DFT results

Q: What does r2SCAN+U give for Fe4F13 in C2/m?
A: The maximum local magnetic moment is 4.10 Bohr magnetons, the net magnetization is 0.05 T and the energy gain of the FM state over the most stable alternative spin configuration is -102 meV per magnetic atom.